Calculated properties

## ScAgSn₂ (P4/mmm)
r2SCAN meta-GGA results
resistivity times mean free path along worst axis: 14.7 ×10⁻¹⁶ Ω m²

## ZnO (P63mc), Mg on Zn's site, site 2b at 1/3 2/3 0.17, in the growth that favours it most
r²SCAN with HSE06 band edges results
formation energy with Fermi level in mid gap: 0.12 eV

## KHg₆ (Pnma)
r2SCAN meta-GGA results
energy of formation: -0.18 eV per atom

## YTi(PO₄)₂ (C2)
r²SCAN+U results
nearest neighbours (P–O): 1.52 Å
nearest neighbours (Ti–O): 1.93 Å
nearest neighbours (Y–O): 2.30 Å

## BaAl₂Si₂O₈ (P3̄), hole-type charge carriers
HSE06 with spin–orbit coupling results
remark: The holes are so heavy that they may hop rather than move in bands, which the calculation assumes
highest power factor over relaxation time (300 K): 14 ×10¹⁰ W/(m K² s)
highest power factor over relaxation time (600 K): 15 ×10¹⁰ W/(m K² s)
highest power factor over relaxation time (900 K): 15 ×10¹⁰ W/(m K² s)

## SrCaO₂ (R3̄m), temperature: 600, bands: hse06, doping: 21
Boltzmann transport with scattering in proportion to the density of states (r²SCAN's bands fitted to HSE06's, with spin-orbit coupling) results
Seebeck coefficient with 10²¹ electrons per cm³ at 600 K, with scattering in proportion to the density of states: -47 μV/K
Seebeck coefficient with 10²¹ holes per cm³ at 600 K, with scattering in proportion to the density of states: 117 μV/K

## LiInUBr₆ (P3̄1c)
r²SCAN+U results
effective density of valence states at 300 K: 8.6e+18 per cm³
distance to the next valence band of its spin: 0.23 eV
distance to the valence top of the other spin: 0.21 eV

## BiSb₃S₆ (P2₁/m), hole-type charge carriers
HSE06 with spin–orbit coupling results
Seebeck coefficient at 300 K (doping 1e+18 per cm³): 609 μV/K
Seebeck coefficient at 300 K (doping 1e+19 per cm³): 411 μV/K
Seebeck coefficient at 300 K (doping 1e+20 per cm³): 214 μV/K
Seebeck coefficient at 300 K (doping 1e+21 per cm³): 21 μV/K

## Sc₆Si₂SbSe₃ (C2/m)
r2SCAN meta-GGA results
resistivity times mean free path along worst axis: 40.1 ×10⁻¹⁶ Ω m²

## SrPtGa4 (Cmcm)
r2SCAN meta-GGA results
field gradient Vzz (Sr): 3.99 ×10²¹ V/m²
field gradient's asymmetry (Sr): 0.02
quadrupole coupling size (Sr): 29.4 MHz
highest NQR line (Sr): 4.91 MHz

## Ba5AlAt5 (C2/m)
r²SCAN+rVV10 results
resistivity times mean free path along worst axis: 449 ×10⁻¹⁶ Ω m²

## FeCo(110) [Pm3̄m]/Si₂CN₄(100) [Aea2] stack
r²SCAN+rVV10 results
shortest distance across: 1.97 Å
interface dipole: -0.00198 eV

## Pt2Ga5 (C2/c)
r2SCAN meta-GGA results
resistivity times mean free path along worst axis: 33.7 ×10⁻¹⁶ Ω m²

## Nb₁₂Zn₃Sn (Pmmm)
r2SCAN meta-GGA results
permittivity at 633 nm (ε1): -6.3
permittivity at 633 nm (ε2): 28

## LuAuSi (P6̄m2)
HSE06 with spin–orbit coupling results
undoped Seebeck coefficient (300 K): -9 μV/K
undoped Seebeck coefficient (600 K): -15 μV/K
undoped Seebeck coefficient (900 K): -21 μV/K

## NaWF₆ (C2/m)
r²SCAN+U results
other spins edge below the valence band top: 3.83 eV
other spins edge above the conduction band bottom: 0.48 eV

## MnAlCl₆ (C2)
r²SCAN+U+rVV10 results
magnetisation: 0.26 T

## Zn3As2O6 (P21/c)
r2SCAN meta-GGA results
rms displacement at 298 K (O, a): 0.133 Å
rms displacement at 298 K (O, b): 0.115 Å
rms displacement at 298 K (O, c): 0.123 Å

## V4W2Al3 (P-1)
r2SCAN meta-GGA results
permittivity at 633 nm (ε1): 3.8
permittivity at 633 nm (ε2): 25

## Cu2HfSn (P63/mmc)
r2SCAN meta-GGA results
states at the Fermi level per eV per atom of its element (Cu 3d): 0.049
states at the Fermi level per eV per atom of its element (Hf 5d): 0.43
states at the Fermi level per eV per atom of its element (Sn 5s): 0.021
states at the Fermi level per eV per atom of its element (Sn 5p): 0.097

## Dy2Mo2O7 (I41/a)
r²SCAN+U and HSE06 results
electronic permittivity: 5.86
ionic permittivity: 25.8
refractive index: 2.42
birefringence: 0.010
reflectance below the gap: 0.172
electronic polarisability: 20.1 Å³ per formula unit

## SrAg₂SnSe₃S (P1)
r²SCAN+rVV10 and r²SCAN results
remark: signs depend on the cell's orientation
piezoelectric stress coefficient (e31): 0.05 C/m²
piezoelectric stress coefficient (e32): 0.03 C/m²
piezoelectric stress coefficient (e33): -0.01 C/m²
piezoelectric stress coefficient (e34): 0.09 C/m²
piezoelectric stress coefficient (e35): -0.10 C/m²
piezoelectric stress coefficient (e36): -0.10 C/m²

## CaAl₂Ge₂ (P3̄m1), lattice fixed to that of YAl₂Ge₂
DFT (PBEsol) results
remark: without LO-TO splitting
top optical phonon: 303 cm⁻¹

## Ba₃CuZn₃ (C2/m)
r2SCAN meta-GGA results
field gradient Vzz (Cu): 2.58 ×10²¹ V/m²
field gradient's asymmetry (Cu): 0.69
quadrupole coupling size (Cu): 13.7 MHz
highest NQR line (Cu): 7.39 MHz